Ni2Sc5Ge (space group I4/mcm, no. 140) by r2SCAN → elastic tensor component C11 118 GPa, elastic tensor component C12 76.2 GPa, elastic tensor component C13 74.0 GPa, elastic tensor component C33 99.4 GPa, elastic tensor component C44 42.2 GPa, elastic tensor component C66 28.9 GPa
Sc5S6 (space group C2/m, no. 12) by r2SCAN → elastic tensor component C46 19.6 GPa